First-principles data

GGA-PBEsol run on monoclinic Cd3Te2Se (Cc, #9), temperature: 300 finished: lattice thermal conductivity along c at 300 K by the Boltzmann equation in PBEsol = 4.21 W/(m K)
GGA-PBEsol run on chalcopyrite silver aluminum ditelluride, temperature: 300 finished: lattice thermal conductivity along c at 300 K by the Boltzmann equation in PBEsol = 2.04 W/(m K)